Simulation summary

* C9H6AuClN3PS3 in P-1: r2SCAN+rVV10 mean atoms-in-molecules (AIM) charge on Cl -0.56 e
* sylvanite (AgAuTe₄): DFT-r2SCAN E_form -0.1 eV atom⁻¹